Computed values

Compound  Space group  Functional  Result
hexagonal LaMgSn  P63/mmc, no. 194  r2SCAN  cell volume V 345.0 Å³; number of atoms in the cell 12
orthorhombic Li3AlF6 (lithium hexafluoroaluminate)  Pna21, no. 33  r2SCAN  volume of the conventional unit cell (Z = 4) 374.8 Å³
hexagonal TiTaAlC  P63mc, no. 186  PET-OMAD-S (machine-learned potential)  volume of the conventional unit cell (Z = 2) 110.6 Å³
21R-silicon carbide  -  PET-OMAD-S (machine-learned potential)  cell volume (hexagonal axes, Z = 21) 434.7 Å³